BaSnS₂ (Pm, #6) / r2SCAN+rVV10 / b-axis hole mass mh,b 0.27 m_0 / hole effective mass at 6° from the a axis 0.29 m_0 / hole effective mass at 6° from the c* axis 1.8 m_0
AcGeMoO6 (P312) / r2SCAN+U / in-plane (ab) hole effective mass 3.2 m_0 / hole effective mass along the c axis 8.4 m_0